r2SCAN+rVV10 gives the TiSb₂(112)/GdGaO₃(110) interface a shortest distance across of 1.88 Å and an interface dipole of 1.79 eV.